Computed values

We ran r2SCAN meta-GGA on the La-Ag-Sn compound La8Ag2Sn [C2/m] and found that its ΔE_f is -0.27 eV per atom.
When the lead tin fluoride PbSnF6 [R-3] is calculated with r2SCAN meta-GGA, the ΔE_f is -2.68 eV per atom.
When ordered Ge0.25Si0.75C [P-4m2] is calculated with r2SCAN meta-GGA, the ΔE_f is -0.12 eV per atom.
We ran rev-vdW-DF2 on CaThIBr5 [P1] (remark: doubtful: it includes the strain energy of another functional's geometry) and found that its ΔE_f is -2.03 eV per atom.
We ran r2SCAN+rVV10 on GeIrF8 [P-31m] and found that its ΔE_f is -2.08 eV per atom.
When the manganese indium carbide Mn2InC [P63/mmc] is calculated with r2SCAN meta-GGA, the ΔE_f is -0.06 eV per atom.
We ran PET-OMAD-S (machine-learned potential) on the Ba-Y compound BaY [Pmmn] and found that its ΔE_f is 0.20 eV per atom.
When NaHf2Ta2Al13Si [P4/nmm] is calculated with r2SCAN meta-GGA, the ΔE_f is -0.35 eV per atom.
We ran r2SCAN meta-GGA on the Co-Mn-In compound Co2MnIn [P4/mmm] and found that its ΔE_f is 0.03 eV per atom.
When Ta4CN [P-3m1] is calculated with r2SCAN+rVV10, the ΔE_f is -0.85 eV per atom.
When the titanium tungsten silicide Ti2WSi2 [P4/mbm] is calculated with MS-PBEl, the ΔE_f is -0.63 eV per atom.
We ran r2SCAN+rVV10 on Tl2SnGeI6 [P4mm] and found that its ΔE_f is -0.46 eV per atom.